First-principles data

BaLaNi2Ru2Ge4 (space group C222)
functional: HSE
average volume per atom: 19.0 Å³/atom

orthorhombic CH3SiNO (space group Pnma, No. 62), at 2 GPa
functional: G0W0+BSE
exciton binding energy (lowest direct state): 2.143 eV
optical gap (lowest bright exciton): 7.008 eV
refractive index at 589 nm including excitonic effects: 1.670

monoclinic MnCa3Br2Cl6 (space group C2/m, No. 12)
functional: r2SCAN+U+rVV10
⟨V_Bader⟩(Ca): 13.3 Å^3
⟨V_Bader⟩(Mn): 11.7 Å^3
⟨V_Bader⟩(Br): 39.6 Å^3
⟨V_Bader⟩(Cl): 32.7 Å^3

trigonal MgCa2Te3 (space group P-3m1, No. 164)
functional: r²SCAN
lowest zone-centre optic mode frequency (negative when imaginary): 64.87 1/cm
κ_l,avg (300 K): 3.135 W m-1 K-1
κ_L perpendicular to c at room temperature: 2.842 W m-1 K-1
c-axis κ_lat at room temperature: 3.722 W m-1 K-1
direction-averaged lattice contribution to the thermal conductivity at room temperature with every element isotopically pure: 3.190 W m-1 K-1

tetragonal Rh4MgCa2Ge3 (space group P-4m2, No. 115)
functional: r²SCAN
stiffness matrix element C11: 167 GPa
stiffness matrix element C12: 81.6 GPa
stiffness matrix element C13: 101 GPa
stiffness matrix element C33: 161 GPa
stiffness matrix element C44: 38.7 GPa
stiffness matrix element C66: 60.3 GPa

YGaTeO6 (space group P-31c)
functional: r²SCAN
valence-band separation E_v1 − E_v2: 0.00 eV

orthorhombic Ir2Ti (space group Cmmm, No. 65)
functional: r²SCAN
net spin moment: 0.00 Bohr magnetons per atom

α-BeCl2, H_i center
functional: r2SCAN+rVV10 with HSE06 band edges
remark: further charges may be stable
zero-phonon line for electron capture in charge state +1: 4.11 eV
relaxation energy E_rel (electron capture, initial charge +1): 3.03 eV